| Crystal | Space group | Functional | Result |
|---|---|---|---|
| Na3Pr2HoSe6 | C2/m, monoclinic | r2SCAN+rVV10 | hole effective mass perpendicular to the ab plane 0.84 m0; mh* along b 1.3 m0; hole mass along the a-axis 1.3 m0 |
| K4IBr2Cl | Imma | r2SCAN+rVV10 | hole mass along the a-axis 0.84 m0; mh* along b 28 m0; hole eff. mass (c direction) 29 m0 |
| RbBaTaS4 | Pnma, orthorhombic | r2SCAN+rVV10 | hole eff. mass (c direction) 0.74 m0; mh* along b 0.75 m0; hole mass along the a-axis 6.4 m0 |
| AlSiP | P3m1 | r2SCAN meta-GGA | m* of holes parallel to the (001) plane 0.37 m0; hole eff. mass (c direction) 3.9 m0 |
| Bi2NiMnO6 | R3, rhombohedral | r2SCAN+U | m* of holes parallel to the (001) plane 3.4 m0; hole eff. mass (c direction) 2.3 m0 |
| Rb2CeTe3 | C2/m, monoclinic | r2SCAN+rVV10 | hole eff. mass (6° from a) 2.4 m0; mh* along b 3.0 m0; hole effective mass at 6° from the normal to the ab plane 8.9 m0 |
| Na3TaSe3S | R3m | r2SCAN+rVV10 | m* of holes parallel to the (001) plane 9.3 m0; hole eff. mass (c direction) 8.9 m0 |
| EuFe2Cl8 | P2/c, monoclinic | r2SCAN+U+rVV10 | hole eff. mass (c direction) 39 m0 |
| KCrW2O8 | P-3m1 | r2SCAN+U | m* of holes parallel to the (001) plane 3.4 m0 |
| SrPuO2Cl | P21/m, monoclinic | r2SCAN meta-GGA | mh* along b 28 m0; hole eff. mass (4° from a) 43 m0 |
| Si5H8Cl4 | I-4, tetragonal | r2SCAN+rVV10 | m* of holes parallel to the (001) plane 1.1 m0; hole eff. mass (c direction) 2.8 m0 |
| RbLaNb2O7 | P4/mmm | r2SCAN meta-GGA | m* of holes parallel to the (001) plane 2.0 m0 |